Calculated properties

Formula; Symmetry; Theory; Result
La6NSe3S2; C2/m; r2SCAN+rVV10; "principal component of the electric field gradient at the nitrogen site 0.30 ×10²¹ V/m²; N quadrupolar asymmetry parameter ηQ 0.59; unsigned quadrupole coupling constant (QCC) of N 0.147 MHz; highest N NQR frequency 0.132 MHz; principal component of the electric field gradient at the sulfur site -0.26 ×10²¹ V/m²; S quadrupolar asymmetry parameter ηQ 0.09"
Ho5Ge3C; P6_3/mcm, #193; r²SCAN; "principal component of the electric field gradient at the germanium site 9.84 ×10²¹ V/m²; Ge quadrupolar asymmetry parameter ηQ 0.20; unsigned quadrupole coupling constant (QCC) of Ge 46.7 MHz; highest Ge NQR frequency 7.75 MHz; principal component of the electric field gradient at the carbon site -1.18 ×10²¹ V/m²; C quadrupolar asymmetry parameter ηQ 0.00"
Zn3Ta2Hf4C3; C2/c, #15; r²SCAN; "principal component of the electric field gradient at the tantalum site 4.16 ×10²¹ V/m²; Ta quadrupolar asymmetry parameter ηQ 0.20; unsigned quadrupole coupling constant (QCC) of Ta 319 MHz; highest Ta NQR frequency 68.1 MHz"
V4WCr3; Pmmm; r²SCAN; "principal component of the electric field gradient at the tungsten site 5.69 ×10²¹ V/m²; W quadrupolar asymmetry parameter ηQ 0.15"
ScLiTeS4; Imma, #74; r²SCAN; "principal component of the electric field gradient at the lithium site 0.047 ×10²¹ V/m²; Li quadrupolar asymmetry parameter ηQ 0.87; unsigned quadrupole coupling constant (QCC) of Li 0.045 MHz; highest Li NQR frequency 0.025 MHz; principal component of the electric field gradient at the scandium site 1.04 ×10²¹ V/m²; Sc quadrupolar asymmetry parameter ηQ 0.24"
C6H20CuN10; P-1; r2SCAN+rVV10; "principal component of the electric field gradient at the copper site -6.55 ×10²¹ V/m²; Cu quadrupolar asymmetry parameter ηQ 0.17; unsigned quadrupole coupling constant (QCC) of Cu 34.9 MHz; highest Cu NQR frequency 17.5 MHz"
Bi4In; C2/m, #12; r2SCAN+rVV10; "principal component of the electric field gradient at the indium site 3.57 ×10²¹ V/m²; In quadrupolar asymmetry parameter ηQ 0.85; unsigned quadrupole coupling constant (QCC) of In 66.6 MHz; highest In NQR frequency 10.4 MHz"
Ba4SiAt4; C2/m, #12; r2SCAN+rVV10; "principal component of the electric field gradient at the silicon site 0.65 ×10²¹ V/m²; Si quadrupolar asymmetry parameter ηQ 0.14"
GaK3Cl6; Cmc2_1, #36; r2SCAN+rVV10; "principal component of the electric field gradient at the gallium site -1.99 ×10²¹ V/m²; Ga quadrupolar asymmetry parameter ηQ 0.43; unsigned quadrupole coupling constant (QCC) of Ga 8.23 MHz; highest Ga NQR frequency 4.24 MHz"
Sn2AlMgSr; I-4m2, #119; r²SCAN; "principal component of the electric field gradient at the tin site -16.3 ×10²¹ V/m²; Sn quadrupolar asymmetry parameter ηQ 0.76"
SrAsF5; Pbcm, #57; r²SCAN; "principal component of the electric field gradient at the strontium site 0.60 ×10²¹ V/m²; Sr quadrupolar asymmetry parameter ηQ 0.80; unsigned quadrupole coupling constant (QCC) of Sr 4.44 MHz; highest Sr NQR frequency 0.700 MHz; principal component of the electric field gradient at the arsenic site -20.0 ×10²¹ V/m²; As quadrupolar asymmetry parameter ηQ 0.11"
CrSc2Si2; C2/m, #12; r²SCAN; "principal component of the electric field gradient at the chromium site -1.11 ×10²¹ V/m²; Cr quadrupolar asymmetry parameter ηQ 0.53; unsigned quadrupole coupling constant (QCC) of Cr 4.01 MHz; highest Cr NQR frequency 2.10 MHz"